InRhLa (P-62m), (11-21)-oriented surface
functional: PET-MAD, on structures that it relaxed and DFT didn't
remark: on the LaRh side of (11−21), nearest to Rh
dissociative adsorption barrier of gas-phase N<sub>2</sub> (MLIP, on MLIP-relaxed structures): 0.13 eV
MLIP activation barrier E<sub>a</sub> for dissociation of adsorbed N<sub>2</sub> at MLIP-optimized geometries: 0.67 eV
MLIP transition-state energy for N<sub>2</sub> dissociation on MLIP-relaxed structures: 0.13 eV
dissociative adsorption energy of N<sub>2</sub> with fragments on neighboring sites, relaxed and evaluated with a machine-learned potential: -1.05 eV